The (01-114) surface plane of BaNb2O3(PO4)2 (space group R-3c, rhombohedral) (terminated by O over a half layer of O and O) was studied in r2SCAN, where its filled surface states above valence top equals 1.37 eV, its empty surface states below conduction bottom equals 0.52 eV and its tensile surface stress averaged over directions equals 0.6 N/m.

Within r2SCAN, the (11-20) surface of Y2(CN2)3 (space group R-3c) (ending in CN2 (out of CN4) over 2 N (out of CN4) and 2 C) is found to have a filled surface states above valence top of 1.30 eV and a tensile surface stress averaged over directions of -0.1 N/m.